Simulation summary

| Crystal | Symmetry | System | Method | Remark | Result |
|---|---|---|---|---|---|
| Mo3Rh2Pt | No. 123 | using the V3Rh2Pt cell parameters | DFT-PBEsol | - | density of states within about 0.2 eV of the Fermi energy 0.644 states/eV per atom; direction-averaged Drude plasma frequency 6.103 eV; intraband plasma frequency ω_p (E ∥ ab) 6.558 eV; (ρλ)_avg over directions 9.631 10⁻¹⁶ Ω m²; basal-plane ρλ 8.667 10⁻¹⁶ Ω m²; ρ_0 × λ (∥ c) 12.38 10⁻¹⁶ Ω m² |
| SrSn2O3 | No. 54 | - | DFT-HSE06 | - | theoretical direct band gap 2.99 eV; theoretical band-gap energy (incl. SOC) 2.76 eV; theoretical spin-orbit-corrected direct band-gap energy 2.99 eV |
| Cs5LiBi2 | No. 194 | - | r²SCAN+rVV10 | - | principal component of the electric field gradient at the lithium site -0.29 ×10²¹ V/m²; electric field gradient asymmetry η at the lithium nucleus 0.00; absolute value of the nuclear quadrupole coupling constant of lithium 0.277 MHz; highest-frequency Li NQR line 0.138 MHz; principal component of the electric field gradient at the bismuth site -0.50 ×10²¹ V/m²; electric field gradient asymmetry η at the bismuth nucleus 0.00 |
| RbNbSBr4 | P4/n | - | DFT-r2SCAN | - | net magnetic moment μ 0.0 Bohr magnetons per atom |
| CdGaPS | No. 160 | - | DFT-r2SCAN | - | average LO phonon energy 40 meV |
| In3Ga4P3Sb4 | No. 160 | at 2 GPa | DFT-r2SCAN | - | theoretical band-gap energy 0.0 eV |
| PtAg3 | No. 221 | at 2 GPa | vdW-DF2 | - | lowest zone-center optical phonon frequency (negative if imaginary) 93.56 cm^-1 |
| Ho3N2 | No. 164 | V_N^{×}, at the N-rich extreme | r²SCAN+D4 | - | E_f 5.1 eV |
| CdClF | R-3m | - | r²SCAN+rVV10 | - | ΔE_f -2.0 eV atom⁻¹ |
| Ag3O | No. 162 | - | r²SCAN+rVV10 | - | bulk modulus K 122 GPa |
| MoWSe2Te2 | No. 156 | - | r²SCAN+rVV10 | - | ΔE_f -0.4 eV atom⁻¹ |
| Ca3AgGa2 | No. 123 | - | MACE-MPA-0 (machine-learned potential) | - | lowest zone-center optical phonon frequency (negative if imaginary) 61.04 cm^-1 |
| SrNiIn2O5 | No. 55 | - | r²SCAN+U | - | theoretical direct band gap 1.82 eV |
| Cu2MnGaS4 | I-42m | at 300 K | DFT-r2SCAN | metallic, and in good metals electrons carry most of the heat; the lattice part leaves out scattering by electrons, so may be too high | κ_L,a 12 W m-1 K-1; κ_lat (b axis) 12 W m-1 K-1; LTC along the c-axis 12 W m-1 K-1 |
| Ba3Mo2O9 | No. 167 | - | DFT-HSE06 | - | low-frequency dielectric constant 20 |
| Tl3IrCl6 | No. 14 | - | r²SCAN+rVV10 | - | electron DOS mass 0.78 m₀; m*_DOS,h 3.07 m₀; minimum interband spacing to the next-higher band over near-edge electron states 0.11 eV; electron effective mass in the lightest direction 0.52 m₀; maximum directional electron effective mass 1.50 m₀; energy separation between the CBM and the opposite-spin conduction band edge 0.00 eV |